Simulation summary

RbIn3S5 in P2/m was studied in r2SCAN+rVV10, where its energy above the convex hull equals 0.0 meV atom⁻¹, its energy of cohesion equals 3.66 eV per atom and its ρ equals 4.44 g cm⁻³. Within r2SCAN, monoclinic As₂O₃ is found to have a ρ of 3.83 g cm⁻³, an E_hull (compound itself excluded from the hull) of -116 meV atom⁻¹ and an energy of cohesion of 4.12 eV per atom. When it is measured, the density is 4020 kg/m³ (monoclinic (claudetite II)) and the cohesive energy is 4.1007 eV per atom (claudetite, 0 K). Within r2SCAN+rVV10 with HSE06 band edges, Rb₂PtS₂(011) deposited on beryllium selenide (110), fit 2 is found to have a valence band step from BeSe to Rb₂PtS₂ of 2.36 eV and a conduction band step from BeSe to Rb₂PtS₂ of 1.43 eV. Within r2SCAN, trigonal KHgInF₆ in P3̄1c is found to have an in-plane (ab) electron effective mass of 0.66 m0 and an electron effective mass along the c axis of 0.95 m0. Within r2SCAN, tetragonal Ti₄NbIr₅ in P4/mmm is found to have an absorptive part ε2 of the interband dielectric function averaged from 800 to 2500 nm of 29. orthorhombic CdZnS₂ in Pna2₁ was studied in r2SCAN, where its maximum TSM electromechanical coupling k² equals 2.6 %, its thin-film piezo coefficient e31f (max.) equals 0.36 C/m² and its energy harvesting figure of merit in the optimum orientation equals 1.6 GPa. Within r2SCAN, rhombohedral W₉C₄ in R32 is found to have an average volume per atom of 12.8 Å^3/atom. triclinic NiTa₂Te₂O₁₀ in P1̄ was studied in r2SCAN+U, where its average volume per atom equals 12.6 Å^3/atom. Within a learned potential, amorphous (SiO₂)₀.₅₁₃(MgO)₀.₄₁₇(Ta₂O₅)₀.₀₇ is found to have a mass density of 3.393 g cm⁻³, a total atom concentration of 74.528 atoms/nm³ and a coordination number averaged over all cations of 4.498. Within r2SCAN, monoclinic ErAgW₂O₈ in C2/m is found to have a gravimetric heat capacity at constant volume (298 K) of 0.294 J/g·K. tetragonal Zr₂PdGe₂ in P4/mbm was studied in r2SCAN, where its average volume of zirconium atoms by Bader partitioning equals 15.0 Å3, its average volume of palladium atoms by Bader partitioning equals 21.0 Å3 and its average volume of germanium atoms by Bader partitioning equals 19.2 Å3. Within r2SCAN, Cu4TeS3 in Pmn21 is found to have a S 3p electron count per atom (filled states) of 4.9 and an EF-referenced center of mass of the occupied S 3p partial DOS of -3.61 eV. The (010) surface of orthorhombic Gd₃GaO₆ in Cmc2₁ (terminated by 2 O, with O beneath) was studied in r2SCAN, where its μ_loc (topmost Gd atoms) equals 6.81 μ_B. monoclinic Ni₄TeS₃ in Pm (uniaxial [100] strain of +1.5%) was studied in r2SCAN+rVV10, where its min. optical phonon freq. at Γ (imag. as negative) equals 74.21 1/cm. LaZnPO in R-3m (-4.5% uniaxial strain along [11-20]) was studied in HSE06 (remark: without LO-TO splitting), where its ω_max(Γ) equals 419 1/cm. tetragonal Ca₂MgIr₄P₃ in P4̄m2 was studied in r2SCAN, where its bare Drude plasma energy equals 3.32 eV, its smallest eigenvalue of the unscreened plasma frequency tensor equals 3.24 eV, its lowest plasmon excitation energy equals 19.33 eV, its solar absorptance at zero transmittance equals 47 %, its luminous transmittance of a 10 nm thick film equals 26 % and its spectral extent of optical hyperbolicity equals 0.00 eV.